Calculated properties

According to r²SCAN+rVV10, monoclinic NaTbIn<sub>2</sub>Cl<sub>6</sub> (sodium terbium indium chloride) in P2<sub>1</sub>/c, No. 14 has a cell volume (Z = 2) of 558.6 Å³. At the r²SCAN+U level, monoclinic K<sub>3</sub>NiPd<sub>3</sub>O<sub>8</sub> (potassium nickel palladium oxide) in C2/m, No. 12 shows a cell volume of 401.7 Å³ and a number of atoms in the cell of 30. According to DFT-PBE, Ti3AlB in Pm-3m has a cell volume of 77.77 Å³ and a number of formula units Z of 1. At the DFT (LDA) level, orthorhombic YInS<sub>3</sub> (yttrium indium sulfide) in Cmc2<sub>1</sub>, No. 36 shows a cell volume of 487.8 Å³ and a number of formula units Z of 4.